Calculated properties

## KCdGeBr5 (C2/c, no. 15)
r2SCAN+rVV10 results
conventional cell volume: 1062 Å³
number of atoms in the cell: 32

## ReNi2In (Fm-3m)
SevenNet-l3i5 (machine-learned potential) results
conventional cell volume: 226.2 Å³
number of atoms in the cell: 16

## InGa2N3 (indium gallium nitride) (Cm, no. 8)
PET-MAD-S 1.6 (machine-learned potential) results
unit cell volume: 305.2 Å³
number of formula units Z: 4

## Ti4PbSiN2 (P2/m, no. 10)
HISS results
volume of the conventional unit cell: 107.7 Å³
number of atoms in the cell: 8
volume per atom: 13.47 Å³

## ordered Hg0.25Zn0.75Te0.5S0.5 (Cm, no. 8)
AM05 results
unit cell volume: 401.5 Å³
number of atoms in the cell: 16

## Ti4Ta2C5 (C2/m)
r²SCAN results
volume of the unit cell (Z = 2): 251.9 Å³

## Pd3Au3Te8 (palladium gold telluride) (R-3m, no. 166)
r2SCAN+rVV10 results
unit cell volume (hexagonal axes, 42 atoms): 1118 Å³

## La4In4SeS (C2/m, no. 12)
r2SCAN+rVV10 results
cell volume: 567.3 Å³
number of formula units Z: 2
volume per atom: 28.36 Å³

## AgSe2 (C2/m)
r2SCAN+rVV10 results
unit-cell volume: 278.0 Å³
number of formula units Z: 4

## TiV intermetallic (Cmmm, no. 65)
r2SCAN+D3(BJ) results
cell volume (Z = 2): 58.82 Å³
volume per atom: 14.70 Å³

## BaNi3 (R-3m)
PET-OMat-S (machine-learned potential) results
conventional cell volume (hexagonal axes, Z = 3): 236.0 Å³

## NaLi7O4 (sodium lithium oxide) (Imm2, no. 44)
PBEsol results
cell volume V: 243.5 Å³
number of formula units Z: 2
volume per atom: 10.15 Å³

## Ba2SrB2O6 (R-3m, no. 166)
PBEsol results
unit cell volume (hexagonal axes, Z = 3): 485.9 Å³

## Bi2O3 (Cmc21)
HSE06 results
unit cell volume (Z = 4): 400.8 Å³

## Ni3Sn (P63/mmc)
PBEsol+SOC results
unit cell volume (8 atoms): 99.52 Å³

## MgB2GeN4 (I-42m)
PBEsol+D3(BJ)-ATM results
conventional cell volume (16 atoms): 133.6 Å³

## BaGa3Sn intermetallic (I4mm, no. 107)
HISS results
volume of the conventional unit cell: 247.0 Å³
number of atoms in the cell: 10

## Ta (Im-3m, no. 229)
MS2 results
volume of the unit cell: 35.22 Å³
number of atoms in the cell: 2

## La2Cs2SeSTe2 (Pm, no. 6)
HSE06 results
unit-cell volume: 310.3 Å³
number of formula units Z: 1

## SrCa2S3 (strontium calcium sulfide) (P-3m1, no. 164)
PET-OMat-S+D3(BJ) (machine-learned potential) results
unit cell volume (Z = 1): 143.1 Å³
volume per atom: 23.85 Å³

## In2AlN2As (P3m1, no. 156)
r²SCAN results
volume of the conventional unit cell: 210.1 Å³
number of atoms in the cell: 12

## MgRuIn intermetallic (Amm2, no. 38)
r²SCAN results
volume of the conventional unit cell (Z = 4): 204.2 Å³
volume per atom: 17.02 Å³

## AuCN (P6mm, no. 183)
r2SCANh results
conventional cell volume: 52.98 Å³
number of formula units Z: 1

## VPd6Cu5 (Cmmm)
PBEsol results
volume of the unit cell: 314.4 Å³
number of atoms in the cell: 24

## Hf4PtCd intermetallic (C2/m, no. 12)
PBEsol results
unit-cell volume (12 atoms): 238.9 Å³
volume per atom: 19.91 Å³

## W2CrSe4Te2 (P3m1, no. 156)
optB88-vdW results
remark: not the ground state; doubtful
volume of the conventional unit cell (9 atoms): 205.7 Å³

## RuB2 (ruthenium boride) (Pmmn, no. 59)
PBEsol results
unit cell volume: 53.07 Å³
number of atoms in the cell: 6
volume per atom: 8.845 Å³

## Cu2Ti intermetallic (Cmcm, no. 63)
BEEF-vdW results
unit-cell volume (12 atoms): 164.1 Å³

## AuFeTe2 (gold iron telluride) (P-3m1, no. 164)
PBE results
unit cell volume (Z = 1): 86.53 Å³

## YLuNi2Sb2 (yttrium lutetium nickel antimonide) (P-4m2, no. 115)
PBEsol results
conventional cell volume (6 atoms): 120.6 Å³

## B20 PtAl (P2_13, no. 198)
LAK results
cell volume V (Z = 4): 118.0 Å³
volume per atom: 14.75 Å³

## UAu4Al (F-43m)
rVV10 results
unit-cell volume (Z = 4): 503.1 Å³